Calculated properties

| Crystal | Symmetry | Functional | Result |
|---|---|---|---|
| lead zirconium tantalum oxide (Pb2ZrTaO6) | No. 160 | r2SCAN-L | conventional cell volume (hexagonal axes, Z = 3) 420.5 Å³ |
| strontium oxide (SrO2) | No. 205 | DFT (r2SCAN) | cell volume (12 atoms) 190.6 Å³ |
| Bi2Si2O7 | No. 2 | DFT (PBE) | unit-cell volume (Z = 1) 156.1 Å³ |
| LiMnSiO4 | No. 19 | DFT (r2SCAN) | unit cell volume 277.8 Å³; number of atoms in the cell 28 |
| cadmium lead selenide (CdPbSe2) | No. 123 | DFT (PBE) | volume of the conventional unit cell 107.8 Å³; number of formula units Z 1; volume per atom 26.96 Å³ |
| lithium holmium tungsten oxide (LiHoW2O8) | No. 13 | DFT (r2SCAN) | cell volume 289.2 Å³; number of formula units Z 2 |
| yttrium aluminum oxide (Y4Al2O) | No. 139 | DFT (r2SCAN) | unit cell volume 337.6 Å³; number of formula units Z 2 |
| AgIn3As2Se2 | No. 115 | r2SCAN+D3(BJ)-ATM | cell volume V 223.7 Å³; number of atoms in the cell 8 |
| Ag5SbPON | P1 | r2SCAN+rVV10 | unit cell volume 1225 Å³; number of formula units Z 8 |
| Rb2MgSn | Cmcm | DFT (r2SCAN) | unit-cell volume (16 atoms) 693.1 Å³ |
| ZnSnPAs | No. 160 | PET-OMAD-S (machine-learned potential) | unit-cell volume (hexagonal axes) 283.4 Å³; number of atoms in the cell 12; volume per atom 23.61 Å³ |
| scandium aluminum silver selenide (Sc3Al2AgSe8) | No. 160 | MACE-MPA-0 (machine-learned potential) | cell volume (hexagonal axes) 1021 Å³; number of atoms in the cell 42; volume per atom 24.32 Å³ |